First-principles data

Crystal & Symmetry & Functional & Remark & Result \\
\hline
Mg2Cd3S4Se & Imm2 & r2SCAN & - & conventional cell volume 498.7 Å³; number of formula units Z 2 \\
TlFeSe2 & C2/m & r2SCAN & not the ground state; doubtful & unit cell volume (Z = 4) 392.3 Å³; volume per atom 24.52 Å³ \\
WTeO6 & P2_1/c & r2SCAN & - & unit-cell volume (16 atoms) 197.1 Å³ \\
iron monosilicide & Pm-3m & LDA & - & unit cell volume (2 atoms) 19.88 Å³; volume per atom 9.940 Å³ \\
TaNi4 & R-3m & PBEsol & - & volume of the unit cell (hexagonal axes, 15 atoms) 181.6 Å³ \\
K(HF)(H2PO4) & P2_1/c & r2SCAN & - & cell volume 451.2 Å³; number of formula units Z 4 \\
copper(II) sulfide & P6_3mc & PBE & - & unit cell volume (4 atoms) 71.56 Å³ \\
Na2CdSiSe4 & I-42m & PET-OMAD-S (machine-learned potential) & - & volume of the conventional unit cell (16 atoms) 370.6 Å³ \\
BaScAgSe3 (barium scandium silver selenide) & Cmcm & r2SCAN+D3(BJ)-ATM & - & unit-cell volume (Z = 4) 603.9 Å³ \\
Zn4Te3Se & P-43m & r2SCAN+D3(BJ)-ATM & - & volume of the conventional unit cell 213.5 Å³; number of formula units Z 1 \\
Be2ZnSe2Te & I-4m2 & PET-OMat-S (machine-learned potential) & - & cell volume 254.0 Å³; number of atoms in the cell 12; volume per atom 21.17 Å³ \\
zinc sulfide & P3m1 & PBEsol & - & unit cell volume (20 atoms) 384.8 Å³; volume per atom 19.24 Å³ \\
NiRuTe4 (nickel ruthenium telluride) & P2_1/c & r2SCAN & - & unit cell volume 272.6 Å³; number of formula units Z 2 \\
intermetallic Ti8FeRuPd2 & I4/mmm & PBEsol & - & unit cell volume (Z = 2) 356.5 Å³ \\
Rb3TeO3F3 & R3 & r2SCAN+D4 & - & conventional cell volume (hexagonal axes, Z = 3) 565.5 Å³; volume per atom 18.85 Å³ \\
CdZnS2 & R3m & rev-vdW-DF2 & - & conventional cell volume (hexagonal axes) 269.9 Å³; number of formula units Z 3 \\
NaSrBi2O6 (sodium strontium bismuth oxide) & Pmc2_1 & r2SCAN & - & unit cell volume 287.0 Å³; number of formula units Z 2 \\
Sc4TlIn3Se8 & R-3m & r2SCAN & - & unit cell volume (hexagonal axes, Z = 3) 1233 Å³ \\
β-silicon nitride & - & r2SCAN & - & cell volume (Z = 2) 145.6 Å³; volume per atom 10.40 Å³ \\
MoTiS2Se2 & P3m1 & PBE+D3(BJ) & - & unit cell volume (6 atoms) 114.0 Å³ \\
CaTiN2 & P4/nmm & r2SCAN+rVV10 & - & unit cell volume 106.7 Å³; number of formula units Z 2; volume per atom 13.34 Å³ \\
silver & - & SCAN & - & unit-cell volume 68.49 Å³; number of atoms in the cell 4 \\
LuSbF6 & P2_1/m & PBE & - & cell volume V 217.8 Å³; number of formula units Z 2 \\
Ag2HPS4 & P1 & OFR2 & - & volume of the unit cell (Z = 1) 153.0 Å³; volume per atom 19.13 Å³ \\
Ba2ZrTiO6 (barium zirconium titanium oxide) & Fm-3m & PBE & - & volume of the unit cell 559.8 Å³; number of formula units Z 4; volume per atom 13.99 Å³ \\
aluminum niobate & F-43m & HSE06 & - & conventional cell volume 561.3 Å³; number of atoms in the cell 24 \\
PtNiGe (platinum nickel germanide) & Pm & PET-OMat-S (machine-learned potential) & - & volume of the conventional unit cell (12 atoms) 172.5 Å³; volume per atom 14.37 Å³ \\
Fe2PtNiB2 & Fmm2 & PBE & - & cell volume (Z = 4) 239.8 Å³ \\
intermetallic RhPt4 & I4/m & r2SCAN & - & unit cell volume 150.5 Å³; number of formula units Z 2; volume per atom 15.05 Å³ \\
LuCr2Fe2Ge2 & Pnnm & PBE & - & cell volume 199.6 Å³; number of atoms in the cell 14 \\
KAgO2 (potassium silver oxide) & C2/c & HSE06 & - & volume of the unit cell 321.6 Å³; number of formula units Z 4 \\
ordered Zr0.75Hf0.25O2 & P4/mmm & LDA & - & cell volume V (12 atoms) 126.6 Å³ \\